crystal  symmetry  case  method  remark  result  measured
potassium tetrabromozincate  No. 11  -  r2SCAN+rVV10  -  zz component of the Zn electric-field-gradient tensor in its principal axis system 0.53 ×10²¹ V/m²; Zn-site field-gradient asymmetry parameter 0.73; Zn quadrupolar coupling magnitude 1.56 MHz; highest ν_NQR(Zn) 0.430 MHz  -
zinc phosphorus triselenide  No. 12  -  r2SCAN+rVV10 and r2SCAN  -  average LO phonon energy 19 meV  -
CaMn2O10P2  No. 70  -  r2SCAN+U  -  TCW -289 K  -
Li3TaO4  I-43m  -  GGA-PBEsol  -  optical absorption threshold at 10 per micron 5.111 eV; R(589 nm) 13.14 %; n at 589 nm 2.138; extinction coefficient at 589 nm 0.000; n at 193 nm 1.991; extinction coefficient at 193 nm 1.293  -
CMoRe  No. 186  -  r²SCAN  -  net spin moment 0.00 μ_B/atom  -
Cu2MnSiTe4  No. 121  -  r2SCAN+rVV10  -  in-plane (ab) hole effective mass 0.78 mₑ; mh* (∥ c) 0.71 mₑ  -
CaGeMg3N4  No. 88  -  r²SCAN  -  E_above_hull 0.0 meV atom⁻¹; cohesive energy 4.26 eV per atom; theoretical density 3.52 g/cc  -
BaI8Na6  No. 225  -  r2SCAN+rVV10  -  theoretical density 3.96 g/cc; decomposition energy ΔEd (compound minus competing phases) 37 meV atom⁻¹; cohesive energy 2.94 eV per atom  -
C3Hf4N2Nb  No. 166  -  SevenNet-0 (machine-learned potential)  -  volume 12.0 Å3/atom  -
Cs2CrIF6  I4/mmm  -  r2SCAN+U shifted to the HSE06 gap  -  optical absorption edge at 1 μm⁻¹ (direct transitions only) 3.43 eV; theoretical absorption onset energy minus bandgap 0.42 eV; optical absorption edge at 10 μm⁻¹ (direct transitions only) 6.08 eV; α at 589 nm (direct transitions only) 0.00 per μm; maximum theoretical PV efficiency for a 0.5-micrometer-thick absorber (direct absorption only) 0.8 %  -
C2GaHf4Sb  No. 187  -  r²SCAN  -  real part of the dielectric constant at a wavelength of 633 nm -2.8; ε2 at 633 nm 16  -
CoRuS2  No. 115  -  r2SCAN+rVV10  -  average Co Bader charge 0.47 e; average Ru Bader charge 0.46 e; average S Bader charge -0.46 e  -
Gd2S3-type scandium oxide  No. 62  -  Hartree-Fock  -  theoretical bandgap energy 12.89 eV  Sc2O3 (Ia-3): band gap 5.7 eV
Ag2HgSeSiTe3  No. 8  -  r2SCAN+rVV10 and r2SCAN  signs depend on the cell's orientation  piezoelectric matrix element e31 (stress-charge form) -0.05 C/m²; piezoelectric matrix element e32 (stress-charge form) -0.11 C/m²; piezoelectric matrix element e33 (stress-charge form) 0.08 C/m²; piezoelectric matrix element e35 (stress-charge form) -0.08 C/m²  -
Cl6Cs2InPu  No. 14  -  r2SCAN+U  -  E_above_hull 12 meV atom⁻¹; theoretical density 3.79 g/cc  -
Pt4Pd3Au5  Cm  -  r²SCAN  -  volume 16.0 Å3/atom  -
Au2S3Si  No. 2  -  r2SCAN+rVV10  -  volume 24.8 Å3/atom  -
In2Rh3Ti  No. 123  -  r²SCAN  -  volume 15.9 Å3/atom  -
K3PaS6V2  No. 12  -  r2SCAN shifted to the HSE06 gap  -  n(0) 2.35; ε∞ 5.54; n at 589 nm 2.60; static electronic birefringence 0.282; 589 nm birefringence 0.483; optical absorption edge at 1 μm⁻¹ (direct transitions only) 2.45 eV  -
2H-molybdenum disulfide  No. 194  Au_Mo  HSE  -  zero-phonon line (ZPL) for electron capture at q = 0 0.74 eV; Franck–Condon shift for electron capture at charge 0 0.08 eV; average vibrational quantum for electron capture by a centre of charge 0 29 meV; S (Huang–Rhys, lower bound) for e⁻ capture at q = 0 2.8; classical barrier for electron capture by multiphonon emission at a center of charge 0 1.34 eV; emission maximum assuming radiative electron capture by a center of charge 0 0.66 eV  -
Al10CaFe2  No. 63  -  r²SCAN  -  volume 15.6 Å3/atom  -
Ge2VO6  C2/c  -  HSE  -  theoretical bandgap energy 2.82 eV  -
CCe3Cl5  No. 15  -  r2SCAN+U shifted to the HSE06 gap  -  n(0) 1.98; ε∞ 3.93; n at 589 nm 2.04; static electronic birefringence 0.063; 589 nm birefringence 0.072; Vd 23  -
Zr3Al  I4/mmm  -  r²SCAN  -  heat of formation -0.28 eV per atom  -